PBEsol+DMFT at 600 K with a fixed double counting, paramagnetic run on Co7Zn in Im-3m, No. 229, double counting: fixed, kelvin: 600 finished: theoretical paramagnetic-phase band gap from dynamical mean-field theory = 0.0 eV, mass enhancement m*/m from DFT+DMFT = 3.5, DMFT electronic specific heat coefficient per formula unit = 291.6 mJ/(mol K²), largest persistent on-site moment along one axis in the paramagnetic DMFT solution = 1.3 Bohr magnetons, largest instantaneous local magnetic moment along one axis from DMFT = 1.75 Bohr magnetons
r2SCAN+rVV10 run on NaF in P63/mmc finished: energy relative to the rock-salt phase = 79.75 meV/atom, ν_H = 0.371; vs measured: NaF (Fm-3m): Poisson's ratio 0.233 (298 K, adiabatic, Hill average of single-crystal elastic constants, ultrasonic)
r2SCAN run on LiHf2Al3 in R-3m finished: compression modulus = 108 GPa
HSE06 run on LiBH4 in P6_3mc, No. 186 finished: theoretical E_g (direct) = 8.14 eV
r2SCAN+D3 run on alpha-ZrNBr finished: density ρ = 4.76 g/cm^3, formation energy ΔE_cp relative to the most competing phases = 40 meV/atom
r2SCAN run on RbLiMnO2 in C2/m, No. 12 finished: density ρ = 4.25 g/cm^3, formation energy ΔE_cp relative to the most competing phases = 59 meV/atom, cohesive energy = 3.98 eV atom⁻¹
PBE run on ScBr3 in Pm-3m, No. 221 finished: V/N = 37.3 Å3/atom
r2SCAN run on Ni2MnGa in Fm-3m finished: density ρ = 8.37 g/cm^3, formation energy ΔE_cp relative to the most competing phases = 11 meV/atom, cohesive energy = 4.22 eV atom⁻¹, DOS at E_F = 0.81 per eV per atom; vs measured: density 8.22 g/cm³ (L2_1, single crystal, X-ray density from cell with a = 5.805 A, X-ray diffraction)
r2SCAN run on NaLiBr2 in Pmc21 finished: highest piezoelectric coupling k² for thickness-longitudinal vibration = 15.2 %, largest e_33 over all crystal orientations = 0.38 C/m2
PBEsol run on BaAlGeH in P3m1, No. 156, uniaxially strained by +1.6% along [0001] finished: arithmetic mean of the Voigt and Reuss shear moduli = 38.67 GPa, modulus of elasticity (Hill average) = 91.98 GPa, stiffness matrix element C11 = 126.7 GPa, stiffness matrix element C12 = 30.01 GPa, stiffness matrix element C13 = 23.65 GPa
r2SCAN+rVV10 run on Rb2CaSnPo4 in Cmc2_1, No. 36 finished: compression modulus = 17 GPa
r2SCAN+rVV10 run on Rb2TeSeS in Cm, No. 8 finished: V/N = 32.5 Å3/atom